Calculated properties

CaDy2Ta2WN6 in Pnma / r2SCAN meta-GGA / ρ: 11.16 g/cm³ / energy relative to competing phases: 76 meV per atom / Fermi-level density of states: 0.17 per eV per atom
Hg8Cd3PtTe8S4 in Cm, spin polarization neglected / r2SCAN+rVV10 / ρ: 7.55 g/cm³ / E_coh per atom: 2.24 eV atom⁻¹ / Fermi-level density of states: 0.083 per eV per atom
glassy Ta0.65Zn0.35O1.98 / r2SCAN+rVV10 (remark: a learned potential made the glass) / mass density: 7.244 g/cm³ / Young's modulus (Y): 90.332 GPa / avg. CN of cations: 5.207 / mean bond length: 1.970 Å / formation energy per atom: -2.685 eV atom⁻¹
Fe2Pd3CuAl6 in P-3m1 / DFT (PBEsol) / ρ: 6.99 g/cm³ / energy relative to competing phases: 64 meV per atom / Fermi-level density of states: 0.32 per eV per atom
glassy As0.49Te0.3Se0.21 / r2SCAN+rVV10 (remark: a learned potential made the glass) / mass density: 4.96 g/cm³
Y5N4 in P-3m1 / r2SCAN meta-GGA / ρ: 5.56 g/cm³ / energy relative to competing phases: 9 meV per atom / E_coh per atom: 6.15 eV atom⁻¹ / Fermi-level density of states: 0.12 per eV per atom
Ba3FeWN5 in Pmma / r2SCAN meta-GGA / ρ: 5.98 g/cm³ / energy relative to competing phases: 148 meV per atom / E_coh per atom: 5.06 eV atom⁻¹
Fe2Ni3 in C2/m / r2SCAN+rVV10 / ρ: 8.72 g/cm³ / energy relative to competing phases: 42 meV per atom / E_coh per atom: 4.99 eV atom⁻¹ / Fermi-level density of states: 0.66 per eV per atom
GaAlO3 in Pnma / r2SCAN meta-GGA / ρ: 4.90 g/cm³ / energy relative to competing phases: 4 meV per atom / E_coh per atom: 5.68 eV atom⁻¹
PdHf2O6 in Pca21 / r2SCAN meta-GGA / ρ: 9.20 g/cm³ / energy relative to competing phases: 53 meV per atom / E_coh per atom: 6.39 eV atom⁻¹
MnV4O5 in Cmc21 / r2SCAN+U / ρ: 5.50 g/cm³
Ta9VO25 in I-4 / r2SCAN meta-GGA / ρ: 7.29 g/cm³ / energy relative to competing phases: -12 meV per atom / E_coh per atom: 7.26 eV atom⁻¹
Fe5Co4Ge in R-3m / r2SCAN meta-GGA / ρ: 8.52 g/cm³ / energy relative to competing phases: 8 meV per atom / E_coh per atom: 4.79 eV atom⁻¹ / Fermi-level density of states: 0.24 per eV per atom
glassy Al0.6Zr0.29Lu0.11O1.64 / r2SCAN+rVV10 (remark: a learned potential made the glass) / mass density: 4.72 g/cm³
LiBi2AsTe2 in P-3m1 / r2SCAN+rVV10 / ρ: 7.42 g/cm³ / energy relative to competing phases: 35 meV per atom / E_coh per atom: 2.85 eV atom⁻¹
amorphous As29Si13Ge5S53 / a learned potential / mass density: 2.605 g/cm³ / number density: 34.106 atoms/nm³ / average coordination: 2.657
ordered Hg0.4Cd0.6Se in Cmc21 / r2SCAN+rVV10 / ρ: 6.57 g/cm³ / energy relative to competing phases: 16 meV per atom / E_coh per atom: 2.42 eV atom⁻¹
ScWN2 in P63/mmc / r2SCAN meta-GGA / ρ: 10.25 g/cm³ / E_coh per atom: 6.55 eV atom⁻¹ / Fermi-level density of states: 0.68 per eV per atom
BaRh2 in Fd-3m / r2SCAN meta-GGA / ρ: 9.39 g/cm³ / energy relative to competing phases: 42 meV per atom / E_coh per atom: 4.46 eV atom⁻¹ / Fermi-level density of states: 0.80 per eV per atom
ordered CsBeBr1.5Cl1.5 in P1 / r2SCAN meta-GGA / ρ: 3.281 g/cm³ / nearest-neighbor distance averaged over all atoms: 2.391 Å / unit cell dimension a: 5.856 Å / lattice constant b: 7.466 Å / unit-cell parameter c: 7.487 Å / mean Cl NN distance: 2.037 Å
Y4GaTe3 in I-43m / r2SCAN meta-GGA / ρ: 5.80 g/cm³ / energy relative to competing phases: -1 meV per atom / E_coh per atom: 4.68 eV atom⁻¹ / Fermi-level density of states: 0.35 per eV per atom
Si3BN5 in R-3 / r2SCAN meta-GGA / ρ: 3.03 g/cm³ / energy relative to competing phases: 39 meV per atom / E_coh per atom: 6.17 eV atom⁻¹
AgGaOS in P21/c / r2SCAN meta-GGA / ρ: 5.11 g/cm³ / energy relative to competing phases: 103 meV per atom / E_coh per atom: 3.89 eV atom⁻¹
amorphous Co61B33Si6 / r2SCAN meta-GGA (remark: a learned potential made the glass) / mass density: 7.639 g/cm³ / mean coordination number ⟨r⟩: 11.575 / mean bond length: 2.321 Å / formation energy per atom: -0.072 eV atom⁻¹
BeHgGe2As4 in I-4 / r2SCAN meta-GGA / ρ: 6.05 g/cm³ / energy relative to competing phases: 59 meV per atom / E_coh per atom: 3.02 eV atom⁻¹
SrYPd2Bi3 in Pmm2 / r2SCAN meta-GGA / ρ: 8.85 g/cm³ / energy relative to competing phases: 95 meV per atom / E_coh per atom: 3.73 eV atom⁻¹ / Fermi-level density of states: 0.59 per eV per atom
Al5Sc3 in Cmmm / DFT (PBEsol) / ρ: 3.091 g/cm³ / nearest-neighbor distance averaged over all atoms: 2.899 Å / unit cell dimension a: 8.317 Å / lattice constant b: 8.342 Å / unit-cell parameter c: 4.177 Å / mean first-shell distance at the Al site: 3.067 Å
V2W2O11 in Pnma, spin polarization neglected / r2SCAN+U / ρ: 4.86 g/cm³
Ca2MgPd2 in Immm / r2SCAN meta-GGA / ρ: 4.65 g/cm³ / energy relative to competing phases: -13 meV per atom / E_coh per atom: 3.47 eV atom⁻¹ / Fermi-level density of states: 0.41 per eV per atom
Zr15MnSi16 in C2 / DFT-LDA / ρ: 5.82 g/cm³ / energy relative to competing phases: 65 meV per atom / Fermi-level density of states: 0.30 per eV per atom
TiTaO4 in Cmmm / r2SCAN meta-GGA / ρ: 7.18 g/cm³ / energy relative to competing phases: -7 meV per atom / E_coh per atom: 7.15 eV atom⁻¹ / Fermi-level density of states: 0.24 per eV per atom
Sc2InO in P63/mmc / r2SCAN meta-GGA / ρ: 5.47 g/cm³ / energy relative to competing phases: 93 meV per atom / E_coh per atom: 5.15 eV atom⁻¹ / Fermi-level density of states: 0.26 per eV per atom